DFT results

tetragonal Mg-Ir-Pt compound Mg2IrPt in P4/mmm by r2SCAN -> unscreened intraband plasma energy 6.44 eV, minimum unscreened plasma energy over polarizations 5.44 eV, energy of the lowest plasmon mode 16.71 eV, −ε1/ε2 at 633 nm 0.56, solar absorptivity of the opaque material 31 %, luminous transmittance of a 10 nm thick film 26 %
tetragonal AsInS4 in I-4 by r²SCAN+rVV10 shifted to the HSE06 gap -> direct optical absorption onset E_onset at 1 μm⁻¹ 3.38 eV, calculated absorption threshold measured from the band-gap energy 0.44 eV, direct optical absorption onset E_onset at 10 μm⁻¹ 3.52 eV, coefficient of direct absorption for 589 nm light 0.00 per μm, maximum theoretical PV efficiency for a 0.5-micrometer-thick absorber (direct absorption only) 1.6 %
Cr2AlC MAX phase in P63/mmc, neutral C vacancy, C-rich by r2SCAN -> unrelaxed defect formation energy 1.12 eV, Δμ_tot 3.4 μ_B
Ge(SO4)2 in P21/c by HSE06 -> calculated energy band gap 4.47 eV
monoclinic La-Fe-Au compound La4FeAu in C2/c by r2SCAN -> saturation magnetic polarisation Js 0.041 T, degree of spin polarisation at the Fermi energy 2 %
FrLuPo2 in R-3m by r²SCAN+rVV10 -> mh (∥ ab) 0.32 m0, hole effective mass along the c axis 2.9 m0
monoclinic ScGa3N4 (scandium gallium nitride) in Cm, Mg replacing Ga (Mg_Ga), site 2a at 0.24 0 0.9, in the growth that favours it most by r²SCAN with HSE06 band edges -> E_form (EF at midgap) 0.74 eV
Rh7Ir5 in Cmmm by r2SCAN -> 400–700 nm absorption cross section per volume of a sphere in water in the small-particle limit 6.4 μm²/μm³, 700–1350 nm absorption cross section per volume of a sphere in water in the small-particle limit 1.6 μm²/μm³
tetragonal Zr-Fe-Ir compound Zr4FeIr in I422, Ir-193 Mossbauer data by r2SCAN -> Ir isomer shift relative to Ir metal 2.82 mm/s
orthorhombic antiperovskite Ba3GeO, diffusion of interstitial Ba, ion charge: 2, path: the easiest by r²SCAN+rVV10 on a learned potential's paths -> migration energy barrier 0.03 eV
monoclinic Ta2SnO6 (tantalum tin oxide) in C2/c, at 5 GPa by HSE06 -> calculated lowest direct bandgap 3.012 eV, direction-averaged hole mass mh (harmonic mean) 1.064 m0
orthorhombic Mn-Ni-Al compound Mn3NiAl4 in Pmmm by r2SCAN -> largest on-site spin moment (sphere-integrated) 3.04 μ_B
monoclinic AsB2Ga2P3 in Pm by r²SCAN-L -> volume per atom 16.2 Å³ per atom
WSb2O6 in P-1, Mn on W's site, site 2i at 0.23 0.27 0.01 by r²SCAN with HSE06 band edges (remark: further charges may be stable) -> ZPL for capture of a valence-band hole (initial charge state -3) 1.38 eV, Franck–Condon shift for hole capture at charge -3 0.74 eV, mean energy of the phonons coupled to hole capture by a centre of charge -3 60 meV, lower bound to the Huang-Rhys S factor for hole capture at a centre in charge state -3 12.3, classical barrier for nonradiative hole capture in charge state -3 0.14 eV, PL band maximum ħω_max for radiative capture of a VBM hole in charge state -3 0.64 eV
a-Al20.7Y9.2Si8.4O61.7 by r²SCAN+rVV10 (remark: a learned potential made the glass; this method failed its lab check; its conductivities tend to be low) -> harmonic (Allen-Feldman) thermal conductivity at 100 K 0.442 W m⁻¹ K⁻¹, harmonic (Allen-Feldman) thermal conductivity at 150 K 0.644 W m⁻¹ K⁻¹, harmonic (Allen-Feldman) thermal conductivity at 200 K 0.792 W m⁻¹ K⁻¹, harmonic (Allen-Feldman) thermal conductivity at 250 K 0.900 W m⁻¹ K⁻¹, harmonic (Allen-Feldman) thermal conductivity at 400 K 1.08 W m⁻¹ K⁻¹, harmonic (Allen-Feldman) thermal conductivity at 500 K 1.14 W m⁻¹ K⁻¹
orthorhombic Y-Mn-Ir compound YMnIr in Imma by r2SCAN -> ħω_p 3.71 eV, vF,rms 3.95 ×10⁵ m/s, λ × ρ0 15.4 ×10⁻¹⁶ Ω m², ωp,min 3.57 eV, plasma frequency along the direction where it is highest 3.95 eV, electrical resistivity times electron mean free path (ρ·λ) for transport along the best axis 14.0 ×10⁻¹⁶ Ω m²